DFT results

[r2SCAN + SOC] cubic Na3Sb (space group Fm-3m), hole carriers (remark: The undoped crystal's own electrons and holes change the coefficient by 10 μV/K or more up to 10¹⁸ per cm³ at 900 K, and the second set's often at heavier doping and lower temperature too. Those values hang on the gap, and on giving electrons and holes the same relaxation time. r2SCAN usually makes a gap too narrow. HSE06 gives these bands a gap of 0.96 eV): highest power factor over relaxation time (with a coefficient of at least 100 microvolt per K, 300 K) = 9.7 ×10¹⁰ W/(m K² s)
[r²SCAN] Ag3RuBr2F6 (space group C2/m): quadrupole coupling size (Br) = 130 MHz, highest NQR line (Br) = 68.2 MHz
[r²SCAN] CdZn7O8 (space group P3m1), +2% (11-20) biaxial strain, out-of-plane dimension fixed: mean in-plane stress, positive in tension = 5.845 GPa
[HSE06] (NH4)4Rh(NO3)Cl6 (space group R32): calculated least direct gap = 3.47 eV, calculated band gap with spin-orbit coupling = 3.41 eV
[HSE06] AcFeHfO5 (space group C2/c): sizes of the largest moments within atomic spheres (Fe) = 3.81 μB, sizes of the largest moments within atomic spheres (O) = 0.17 μB
[r2SCAN+rVV10] BiAs2S4 (space group P1), temperature: 300 K: lattice thermal conductivity (a) = 0.60 W/(m K), lattice thermal conductivity (b) = 0.67 W/(m K), lattice thermal conductivity (c) = 0.57 W/(m K)
[r²SCAN] Sc5AgZn4 (space group P4/mmm): mean Bader basin volume (Sc) = 12.3 Å³, mean Bader basin volume (Ag) = 27.4 Å³, mean Bader basin volume (Zn) = 24.7 Å³
[r²SCAN] Sr3Mg4Si4 (space group Immm): volume = 23.8 Å³ per atom
[HSE06] KAgTe (space group P-6m2): calculated smallest direct gap = 1.345 eV
[r²SCAN] HfV4Ru5 (space group P4/mmm): nearest neighbours (V–Ru) = 2.50 Å, nearest neighbours (Hf–Ru) = 2.92 Å
[PET-MAD-S 1.6 (machine-learned potential)] Y4PtGa3 (space group Imm2), pressure: 1 GPa: volume = 23.2 Å³ per atom
[HSE06] clinopyroxene CaZnGe2O6 (space group C2/c), Li on Ca's site (remark: further charges may be stable): transition level above valence band (0/-1) = 0.61 eV, transition level below conduction band (0/-1) = 3.89 eV
[r2SCAN+rVV10] PtCoO2 (0001) [R-3m] on top of InGaN2 (010) [Pmc21] [wurtzite (10-10)] (remark: this method failed a lab check: work of separation): work of separation = 3.63 J/m²
[vdW-DF-C09] HfZrSnSe6 (space group P312): lowest optical phonon at the zone centre (negative if imaginary) = 36.12 cm⁻¹
[BEEF-vdW, on RPBE's structures] (010)-oriented CsRuIr2As3 surface (space group C2/m) (remark: relaxed again to a volume 8% larger than its try's): adsorption energy of CO by BEEF-vdW = -0.27 eV
[r²SCAN] ZnSe2O5 (space group Pbcn), temperature: 300 K: median free path (heat carriers) = 16 nm, median speed (heat carriers) = 2.1 km/s, median lifetime (heat carriers) = 6.7 ps
[r2SCAN+rVV10] NbTe2 (space group P63/mmc): states at the Fermi level = 0.31 per eV per atom
[LDA] MAB phase Mo2AlB2: energy of formation = -0.49 eV per atom
[r²SCAN] Ag3Sn (space group Imm2): bulk modulus = 85 GPa
[r2SCAN+rVV10] LaCuCl4 (space group I41/amd): quadrupole coupling size (Cu) = 6.23 MHz, highest NQR line (Cu) = 3.12 MHz, field gradient Vzz (Cl) = -5.84 ×10²¹ V/m², field gradient's asymmetry (Cl) = 0.89, quadrupole coupling size (Cl) = 11.5 MHz, highest NQR line (Cl) = 6.49 MHz
[r²SCAN] MgZnSn (space group F-43m): calculated band gap = 0.00 eV
[r2SCAN with HSE06's shift] melt-quenched amorphous silicon barium oxide (Si0.84Ba0.16O1.84) (remark: a learned potential made the glass): calculated Tauc gap = 6.510 eV, refractive index at 633 nm = 1.546
[PBEsol] Zn2TeSe (space group Cm), +2.4% (001) biaxial strain (remark: doubtful): mean electronic relative permittivity = 6.910, long-wavelength refractive index (mean over directions) = 2.629
[r2SCAN+rVV10] C8H6O2N2S4 (space group P-1): energy above hull = 214 meV/atom, cohesive energy = 4.85 eV/atom, density = 1.82 g/cm³
[PET-OMat-S (machine-learned potential)] CrP2 (space group P63/mmc): lowest optical phonon at the zone centre (negative if imaginary) = 119.1 cm⁻¹
[r²SCAN] SrIrAl11 (space group C2/m): elastic constant (C11) = 177 GPa, elastic constant (C12) = 58.9 GPa, elastic constant (C13) = 58.7 GPa, elastic constant (C22) = 178 GPa, elastic constant (C23) = 63.4 GPa, elastic constant (C33) = 105 GPa
[r2SCAN with HSE06 band edges] TiSnO4 (space group Cm), iron incorporated on the tin sublattice (FeSn), Wyck. 2a, frac. coords. 0.68 0 0.65 (remark: further charges may be stable): emission width at 300 K (electron capture at charge 0) = 0.72 eV
[r²SCAN] KHoP4O12 (space group C2/c): elastic constant (C11) = 100 GPa, elastic constant (C12) = 2.6 GPa, elastic constant (C13) = 15.8 GPa, elastic constant (C22) = 68.1 GPa, elastic constant (C23) = 26.6 GPa, elastic constant (C33) = 113 GPa
[r2SCAN+rVV10 with HSE06 band edges] ZrS (001) [P4/nmm]/Ag2ZnSnS4 (001) [I-42m] stack (remark: this method failed a lab check: a barrier's change between two metals on one substrate): electron barrier = -0.06 eV, hole barrier = 1.38 eV
[r²SCAN] GeTa3(PO4)6 (space group R3): electron density of states mass = 5.6 m_e, effective density of conduction states at 300 K = 3.3e+20 per cm³, distance to the next conduction band of its spin = 0.04 eV, distance to the conduction bottom of the other spin = 0.14 eV, hole mass = 10 m_e, hole density of states mass = 8.2 m_e
[r²SCAN] Cs2CaRuH6 (space group P-3m1): field gradient Vzz (H) = 0.78 ×10²¹ V/m², field gradient's asymmetry (H) = 0.41, quadrupole coupling size (H) = 0.054 MHz, highest NQR line (H) = 0.046 MHz
[MS-PBEl] LaTiCu2Ga (space group I-4m2): volume = 18.5 Å³ per atom